Calculations on NPtV$_2$ in #194 with r²SCAN yield a Fermi-level DOS including spin-orbit effects of 0.63 per eV per atom and a cohesive energy including spin-orbit coupling of 5.74 eV/atom. Calculations on PdPt$_6$Zn in #123 with r²SCAN yield a Fermi-level DOS including spin-orbit effects of 1.03 per eV per atom.